Compound	Space group	System	Theory	Result
Ga$_{2}$Si$_{2}$O$_{7}$	P2$_{1}$/c	-	r2SCAN	elastic constant (C44) 76.0 GPa; elastic constant (C55) 75.8 GPa; elastic constant (C66) 84.3 GPa; elastic constant (C15) 34.4 GPa; elastic constant (C25) 22.3 GPa; elastic constant (C35) 26.2 GPa
CeOCl	P4/nmm	T/K = 600	r2SCAN+U	median speed (heat carriers along the best direction) 2.1 km/s; median lifetime (heat carriers along the best direction) 2.1 ps
Ba$_{3}$Pd$_{7}$Ag$_{2}$	C2/m	$\mathrm{In_{Ag}}$, 1-in-6 replacement	PBEsol	density of states within about 0.4 eV of the Fermi level 0.341 states/eV per atom
Rb$_{2}$CaF$_{4}$	I4/mmm	-	PBE0	lowest optical phonon at the zone centre (negative if imaginary) 47.61 cm⁻¹
CaVOS$_{2}$	C2/m	-	r2SCAN	mean phonon frequency (Ca) 188 cm-1; mean phonon frequency (V) 193 cm-1; mean phonon frequency (O) 408 cm-1; mean phonon frequency (S) 232 cm-1
Rb$_{3}$MgH$_{5}$	I4/mcm	electron transport	HSE06 + spin-orbit coupling	Seebeck coefficient at 900 K (doping 1e+18 per cm³) -717 μV/K; Seebeck coefficient at 900 K (doping 1e+19 per cm³) -519 μV/K; Seebeck coefficient at 900 K (doping 1e+20 per cm³) -322 μV/K; Seebeck coefficient at 900 K (doping 1e+21 per cm³) -140 μV/K
monoclinic HfO$_{2}$	-	$\mathrm{Sc_{Hf}}$-$\mathrm{Mg_{Hf}}$ complex	HSE06	binding energy (positive if they attract) (Mg_Hf(0) + Sc_Hf(-1) → Mg_Hf–Sc_Hf(-1)) 0.30 eV; binding energy (positive if they attract) (Mg_Hf(-2) + Sc_Hf(-1) → Mg_Hf–Sc_Hf(-3)) -0.35 eV
Na$_{3}$Li$_{3}$HgCl$_{8}$	R-3m	-	r2SCAN	quadrupole coupling size (Li) 0.014 MHz; highest NQR line (Li) 0.007 MHz